First-principles data

Crystal	Space group	Method	Softest optical mode frequency at q = 0 (negative if unstable) [1/cm]
TiMo4	R-3m	PBEsol	203.8